Crystal; Symmetry; System; Theory; Remark; Result; lab value
δ-I₃PbRb; -; -; r2SCAN+rVV10; -; "rubidium phonon band centre 57 1/cm; lead phonon band centre 60 1/cm; iodine phonon band centre 64 1/cm"; -
intermetallic Rh₄Cu₃; I4/mmm; -; DFT (r2SCAN); -; "4d orbital population per Rh atom (occupied states) 8.2; occupied Rh 4d band center relative to the Fermi level -2.95 eV; 3d orbital population per Cu atom (occupied states) 9.7; occupied Cu 3d band center relative to the Fermi level -2.72 eV"; -
potassium tantalum niobium oxide (K₂TaNbO₆); Cm; -1% [001] uniaxial strain; DFT (r2SCAN); -; total (electronic + ionic) dielectric constant 86.7; KTa0.50Nb0.50O3 (alloy): static permittivity = 290 (at 12.5 GHz, 350 nm film on R-plane sapphire, resonant cavity)
MgBeMn2Al4Mo3O16; P3m1; temperature: 300, mass of: Al, mass: 69.7; Boltzmann equation in r2SCAN, with Al's mass set to 69.7; -; "mean phonon Γ/ω at 300 K (r2SCAN BTE, atomic mass of one species altered) 1.16 %; wave-like tunneling fraction of the lattice thermal conductivity at 300 K from the Boltzmann transport equation in r2SCAN with the mass of one element altered 3.00 %; four-phonon contribution to the total scattering rate of heat-carrying phonons at 300 K with one element's mass modified (BTE, r2SCAN) 3.3 %; mean free path Λ50 at which the normalized cumulative κ_lat reaches 0.5 (r²SCAN BTE, one element's mass modified, T = 300 K) 108.3 nm"; -
CaN₄P₂; Cc; -; DFT (r2SCAN); -; largest ωLO among the polar modes 1246 1/cm; -
Cs4CeY3S8; R-3m; -; r2SCAN+rVV10; -; conduction-band effective mass 0.56 mₑ; -
intermetallic Sc₂CuAg; P4/mmm; -; DFT (r2SCAN); -; "second-order elastic constant C11 149 GPa; second-order elastic constant C12 52.6 GPa; second-order elastic constant C13 74.4 GPa; second-order elastic constant C33 129 GPa; second-order elastic constant C44 49.0 GPa; second-order elastic constant C66 26.7 GPa"; -
Na₂SiO₂(OH)₂·4H₂O; P1̄; missing O atom (v(O)), Wyckoff position 2i (0.38, 0.15, 0.16), at the chemical potential limit that most favours the defect; r2SCAN+rVV10 with HSE06 band edges; further charges may be stable; formation energy (EF = Eg/2) 2.41 eV; -
In2Ta3Cl9; C2/m; (010) surface; DFT (r2SCAN); -; surface energy σ 0.12 J/m^2; -
Ga₀.₄₃₇₅In₀.₅₆₂₅As/In₀.₇₅Al₀.₂₅As₀.₆₈₇₅P₀.₃₁₂₅ interface, strained to InAs (001); -; -; HSE06 with spin–orbit coupling; -; "conduction-band edge of In0.75Al0.25As0.6875P0.3125 above that of Ga0.4375In0.5625As 0.388 eV; valence-band edge of Ga0.4375In0.5625As above that of In0.75Al0.25As0.6875P0.3125 0.264 eV; calculated energy gap of Ga0.4375In0.5625As 0.208 eV; calculated energy gap of In₀.₇₅Al₀.₂₅As₀.₆₈₇₅P₀.₃₁₂₅ 0.860 eV"; -
tin germanide (Sn₅Ge₃); P1; -; DFT (r2SCAN); -; softest optical mode frequency at q = 0 (negative if unstable) 49.05 1/cm; -
CaTi2O5; Pmmn; -; DFT (PBEsol); without LO-TO splitting; top zone-centre optical mode 873 1/cm; -
Al₃BGaP₅; R3m; +1% isotropic strain within the (101̄0) plane; PET-MAD-S 1.6 (machine-learned potential); -; mean atomic volume 19.0 Å^3/atom; -
Hg₀.₁₈₇₅Cd₀.₈₁₂₅S₀.₅₆₂₅Te₀.₄₃₇₅/GaSb interface, strained to GaSb (110); -; -; HSE06 with spin–orbit coupling; this method failed a lab check: barrier for electrons; conduction-band edge of GaSb above that of Hg₀.₁₈₇₅Cd₀.₈₁₂₅S₀.₅₆₂₅Te₀.₄₃₇₅ 0.601 eV; -
amorphous Ga22Te53S25; -; -; r2SCAN+rVV10; "a learned potential made the glass; the alloy has partly unmixed; this method failed its lab check; its conductivities tend to be low"; "Allen-Feldman thermal conductivity at 300 K 0.138 W/m-K; coefficient of thermal diffusivity at 300 K 0.109 mm²/s"; -
GeO₆Si₂; C2/c; Cl incorporated on the O sublattice (Cl(O)), 8f site at (0.11, 0.12, 0.55); r2SCAN with HSE06 band edges; -; "(0/+) level relative to the valence band maximum 4.00 eV; (0/+) level's depth below the conduction band minimum 2.63 eV; (-/0) level relative to the valence band maximum 4.50 eV; (-/0) level's depth below the conduction band minimum 2.13 eV"; -
chromium vanadium oxide (CrV₂O₆); P4₂/mnm; -; r2SCAN+U; -; "B/G 2.04; longitudinal acoustic velocity 8.76 km s⁻¹; transverse sound velocity 4.77 km s⁻¹; average sound velocity 5.32 km s⁻¹; Debye temperature (ΘD) 741 K; minimum lattice thermal conductivity 2.2 W/m-K"; -
strontium magnesium nickel germanide (Sr₂MgNi₄Ge₃); P4̄m2; -; DFT (r2SCAN); -; ΔHf -0.40 eV per atom; -
AcB₂O₆Sc; R3̄; -; DFT (r2SCAN); -; conduction-band effective mass 2.90 mₑ; -
BaNSbSr₂; P4/mmm; Mössbauer signal from 121Sb nuclei; r2SCAN+rVV10; -; "chemical isomer shift of antimony with respect to InSb 1.43 mm/s; Sb quadrupole coupling constant -3.85 mm/s; electric field gradient Vzz at Sb 8.77 ×10²¹ V/m²; asymmetry parameter of the electric field gradient at Sb 0.00"; -
Ag₂GeHgS₄; Pc; F incorporated on the S sublattice (F(S)), Wyckoff position 2a at (0.37, 0.33, 0.27), chemical potentials most favourable to the defect; r2SCAN with HSE06 band edges; -; "formation energy at the VBM for charge state +1 -0.36 eV; formation energy at the VBM for charge state 0 1.16 eV; formation energy at the VBM for charge state -1 2.69 eV; formation energy at the VBM for charge state -2 4.33 eV; formation energy at the VBM for charge state -3 6.41 eV"; -
GeO₄Zr; I4₁/amd; -; DFT (r2SCAN); -; "average on-site IFC (Zr) 336 N/m; average on-site IFC (Ge) 604 N/m; average on-site IFC (O) 270 N/m"; -
H₆Na₂O₆Sn; R3̄; hole transport; r2SCAN with spin–orbit coupling; The holes are so heavy that they may hop rather than move in bands, which the calculation assumes; "peak thermoelectric power factor per relaxation time at 300 K 14 ×10¹⁰ W/(m K² s); peak thermoelectric power factor per relaxation time at 600 K 13 ×10¹⁰ W/(m K² s); peak thermoelectric power factor per relaxation time at 900 K 13 ×10¹⁰ W/(m K² s)"; -
ScHf2CuAu2Zn3; Amm2; -; DFT (r2SCAN); -; "Im ε_inter at ħω = 0.5 eV 39; Im ε_inter at ħω = 0.75 eV 38; Im ε_inter at ħω = 1 eV 29; Im ε_inter at ħω = 1.25 eV 28; Im ε_inter at ħω = 1.5 eV 30; Im ε_inter at ħω = 2 eV 24"; -